Computed values

Formula & Space group & Case & Theory & Remark & Result \\
\hline
(101) SOF$_{2}$ surface & No. 4 & - & r²SCAN+rVV10 & - & surface energy γ 0.12 J m-2 \\
Sc$_{8}$Ga$_{2}$Ge & No. 12 & - & r2SCAN & - & magnetization M 0.22 μ_B/atom \\
La3IrSn3 & C2/m & 193Ir Mössbauer spectrum & r2SCAN & - & isomer shift at Ir nuclei with respect to a metallic Ir absorber 0.25 mm/s \\
NiV$_{2}$S$_{4}$ & No. 12 & - & r2SCAN & - & DOS(E$_{F}$) 0.22 per eV per atom \\
RuPd$_{7}$ & No. 225 & - & r2SCAN & - & Ru 4d projected DOS at the Fermi level (states/eV per Ru atom) 1.21; Pd 4d projected DOS at the Fermi level (states/eV per Pd atom) 1.27 \\
α-Co$_{2}$Si(001)/tetragonal Sn(110) & - & - & r²SCAN+rVV10 & - & work per unit area to separate the interface into two free surfaces 2.62 J m-2; minimum interfacial distance 2.44 Å; contact potential difference Φ(Co$_{2}$Si) − Φ(Sn) 0.405 eV \\
BiSb$_{3}$Te$_{6}$ & No. 166 & - & r²SCAN + spin-orbit coupling & The undoped crystal's own electrons and holes change the coefficient by 10 μV/K or more up to 10¹⁸ per cm³ at 300 K, up to 10¹⁹ at 600 K and up to 10²⁰ at 900 K, and the second set's often at heavier doping and lower temperature too. Those values hang on the gap, and on giving electrons and holes the same relaxation time. r2SCAN usually makes a gap too narrow. HSE06 gives these bands a gap of 0.14 eV & intrinsic Seebeck coefficient along the a axis at 300 K 52 μV K⁻¹; intrinsic Seebeck coefficient along the a axis at 600 K 29 μV K⁻¹; intrinsic Seebeck coefficient along the a axis at 900 K 15 μV K⁻¹; Seebeck coefficient S$_{c}$ of the undoped material at 300 K 320 μV K⁻¹; Seebeck coefficient S$_{c}$ of the undoped material at 600 K 258 μV K⁻¹; Seebeck coefficient S$_{c}$ of the undoped material at 900 K 203 μV K⁻¹ \\
Rb$_{3}$(SeO$_{4}$)$_{2}$ & No. 5 & - & r2SCAN & - & electron density-of-states effective mass 17 mₑ; conduction band effective density of states N$_{c}$ at 300 K 1.8e+21 cm⁻³; energy of the next same-spin conduction band above the lowest conduction band 3.64 eV; separation between the spin-up and spin-down conduction band minima 3.60 eV; valence-band hole effective mass 19 mₑ; density-of-states mass m$_{d}$* for holes 8.0 mₑ \\